At the DFT-r2SCAN level, PbSSe₂Sn₃Te [Pmm2] shows an average distance d_avg from Sn to the 6 nearest atoms of 3.067 Å.